Computed values

calcium oxalate (No. 53) / r2SCAN shifted to the HSE06 gap / refractive index at long wavelengths: 1.52 / electronic permittivity: 2.30 / refractive index at 589 nm: 1.53 / birefringence at long wavelengths: 0.172 / birefringence at 589 nm: 0.184 / Abbe number: 49